First-principles data

Cu2ZnSnS4 (I-4) by MACE-MPA-0+D3(BJ) (machine-learned potential) => unit cell volume (16 atoms) 312.8 Å³
Zr₆ON₅ (P6₃/mcm, No. 193) by r2SCAN => unit cell volume (24 atoms) 294.7 Å³
CsSrBi (P4/nmm, No. 129) by PBEsol => unit cell volume 289.9 Å³, number of atoms in the cell 6
HP-Bi₂O₃ (P31c, No. 159) by MACE-MPA-0+D3(BJ) (machine-learned potential) => unit cell volume (Z = 4) 318.7 Å³, volume per atom 15.94 Å³
PtPdAuIn (Pmm2, No. 25) by PET-MAD-S 1.6 (machine-learned potential) => unit cell volume 67.65 Å³, number of formula units Z 1
Sr3Ag2Zn2Sb4 (P-3m1) by PET-OMAD-S (machine-learned potential) => unit cell volume (Z = 1) 298.1 Å³, volume per atom 27.10 Å³
Na₂HfSO₆ (R3̄, No. 148) by MACE-MPA-0 (machine-learned potential) => unit cell volume (hexagonal axes, 30 atoms) 314.0 Å³
Nb₂CSi (Imm2, No. 44) by HSE03 => unit cell volume (Z = 2) 104.1 Å³
Ca2TiSnO6 (R3) by PBEsol => unit cell volume (hexagonal axes) 380.9 Å³, number of atoms in the cell 30
MoO₃ (P6₃, No. 173) by PBEsol => unit cell volume (8 atoms) 96.69 Å³
Co₈Mn₃AlGa₄ (Pm3̄m, No. 221) by PBEsol => unit cell volume 179.6 Å³, number of formula units Z 1
Ta4ZnC2S (P-6m2) by LDA => unit cell volume (Z = 1) 106.7 Å³
Al₃Cu (Pm3̄m, No. 221) by LDA => unit cell volume (Z = 1) 57.13 Å³, volume per atom 14.28 Å³
LiNiSi2 (Fm-3m) by r2SCAN => unit cell volume (16 atoms) 190.2 Å³
B₂NAs (R3m, No. 160) by PBE => unit cell volume (hexagonal axes) 119.2 Å³, number of atoms in the cell 12
Bi4Ru6O19 (P1) by r2SCAN => unit cell volume 362.2 Å³, number of formula units Z 1
C10H6Cl2N2S2 (P-1) by PET-OMAD-S+D3(BJ) (machine-learned potential) => unit cell volume (Z = 2) 517.8 Å³, volume per atom 11.77 Å³
K₁₆YBi₇Cl₄₀ (Cm, No. 8) by HSEsol => unit cell volume (128 atoms) 3438 Å³
Al₂Ga₂P₃As (P3m1, No. 156) by PET-OMat-S (machine-learned potential) => unit cell volume 172.4 Å³, number of formula units Z 1, volume per atom 21.54 Å³
HgZnAs (F4̄3m, No. 216) by PET-OMat-S (machine-learned potential) => unit cell volume (Z = 4) 279.9 Å³
Ru₅Pt₂Si₂Ge₂ (P3m1, No. 156) by PBEsol => unit cell volume 160.5 Å³, number of atoms in the cell 11, volume per atom 14.59 Å³
Ba₂ZrSnO₆ (P4/mmm, No. 123) by PBEsol => unit cell volume (Z = 1) 143.3 Å³
GaAl₃As₃Sb (Amm2, No. 38) by HISS => unit cell volume 386.4 Å³, number of formula units Z 2, volume per atom 24.15 Å³
Ba₆Sr₇ (R3̄m, No. 166) by r2SCAN => unit cell volume (hexagonal axes) 2534 Å³, number of atoms in the cell 39, volume per atom 64.97 Å³
NdAsO₃ (Pnma, No. 62) by r2SCAN => unit cell volume 306.4 Å³, number of atoms in the cell 20, volume per atom 15.32 Å³
NaRhS₂ (R3m, No. 160) by PET-OMAD-S (machine-learned potential) => unit cell volume (hexagonal axes, 12 atoms) 210.7 Å³
Ba₂PdO₃ (Immm, No. 71) by r2SCAN => unit cell volume (12 atoms) 210.1 Å³
SnPb₂SeTe₂ (P3̄m1, No. 164) by SevenNet-0 (machine-learned potential) => unit cell volume (6 atoms) 196.8 Å³, volume per atom 32.81 Å³
CaCoPt₂Ga₄ (R3̄m, No. 166) by SevenNet-0 (machine-learned potential) => unit cell volume (hexagonal axes, Z = 3) 405.8 Å³, volume per atom 16.91 Å³
fluorite MgF₂ (Fm3̄m, No. 225) by PBE => unit cell volume 124.2 Å³, number of formula units Z 4
Hg₂Zn₂Se₂TeS (R3m, No. 160) by Stillinger-Weber (force field) => unit cell volume (hexagonal axes) 621.8 Å³, number of formula units Z 3
Sc₃NiAl₄ (Im3̄m, No. 229) by LDA => unit cell volume (16 atoms) 266.9 Å³